Calculated properties

CrVO4-type InVO$_{4}$(011)/hexagonal K$_{3}$Sb(10-10) interface
functional: r2SCAN+rVV10
interface separation energy: 1.16 J m-2
minimum distance across the interface d$_{min}$: 2.13 Å
interfacial dipole energy: 2.71 eV

R-3 CaSnO3(0001) on I4/mmm Sr3Ti2O7(001)
functional: r2SCAN+rVV10
interface separation energy: 0.84 J m-2
minimum distance across the interface d$_{min}$: 2.16 Å
interfacial dipole energy: -1.30 eV

Pa-3 MgSe2(100) on Pnma GeSe(100)
functional: r2SCAN+rVV10
interface separation energy: 0.314 J m-2
minimum distance across the interface d$_{min}$: 3.11 Å
interfacial dipole energy: 0.0380 eV

cubic ScAuSn(110)/rhombohedral RbLuO$_{2}$(10-11) interface, coincidence cell 2
functional: r2SCAN+rVV10
interface separation energy: 1.41 J m-2
minimum distance across the interface d$_{min}$: 1.96 Å
interfacial dipole energy: 4.83 eV

Pt(001) on a thortveitite-type Sc$_{2}$Si$_{2}$O$_{7}$(110) substrate
functional: r2SCAN+rVV10
remark: this method failed a lab check: a work of adhesion's change between two substrates
work of interfacial separation per unit area: 0.99 J m-2
effective work of adhesion min(W$_{sep}$, 2γ_metal): 0.99 J m-2
contact angle: 127 °

ζ-Fe2N-type V$_{2}$C(110)/cubic SrS(100) interface
functional: r2SCAN+rVV10
remark: this method failed a lab check: work of separation
interface separation energy: 1.64 J m-2

R-3m RbPrSe2(10-14) on F-43m InSb(110)
functional: r2SCAN+rVV10
interface separation energy: 0.384 J m-2
minimum distance across the interface d$_{min}$: 2.80 Å
interfacial dipole energy: -0.893 eV

cubic CdS(110)/cubic Y$_{2}$O$_{3}$(110) interface
functional: r2SCAN+rVV10
interface separation energy: 0.73 J m-2
minimum distance across the interface d$_{min}$: 2.17 Å
interfacial dipole energy: 1.69 eV

Fm-3m SrS(100) on Fm-3m PbS(100)
functional: r2SCAN+rVV10
interface separation energy: 0.93 J m-2
minimum distance across the interface d$_{min}$: 2.98 Å

R-3 ZnPdF6(01-12) on P63/mmc MoS2(0001)
functional: r2SCAN+rVV10
interface separation energy: 0.298 J m-2
minimum distance across the interface d$_{min}$: 2.76 Å
interfacial dipole energy: 2.08 eV

rhombohedral YOF(0001)/trigonal HfS$_{2}$(0001) interface
functional: r2SCAN+rVV10
interface separation energy: 0.326 J m-2
minimum distance across the interface d$_{min}$: 3.25 Å
interfacial dipole energy: 0.388 eV

orthorhombic TiGe$_{2}$(001)/rhombohedral GeTe(11-20) interface
functional: r2SCAN+rVV10
remark: this method failed a lab check: work of separation
interface separation energy: 1.20 J m-2

TiAl3-type NbGa$_{3}$(112)/fcc Cu(100) interface, coincidence cell 4
functional: r2SCAN+rVV10
interface separation energy: 3.02 J m-2
minimum distance across the interface d$_{min}$: 2.37 Å
interfacial contact potential: -0.172 eV

orthorhombic PtF$_{4}$(010)/monoclinic Ga$_{2}$O$_{3}$(100) interface
functional: r2SCAN+rVV10
interface separation energy: 0.27 J m-2
minimum distance across the interface d$_{min}$: 2.02 Å
interfacial dipole energy: 2.14 eV

tetragonal Cr$_{5}$B$_{3}$(112)/rhombohedral Bi$_{2}$GeTe$_{4}$(0001) interface
functional: r2SCAN+rVV10
remark: this method failed a lab check: work of separation
interface separation energy: 2.49 J m-2

face-centered cubic Pt(100)/cubic TaN(100) interface
functional: r2SCAN+rVV10
interface separation energy: 4.51 J m-2
minimum distance across the interface d$_{min}$: 2.38 Å
interfacial contact potential: 2.79 eV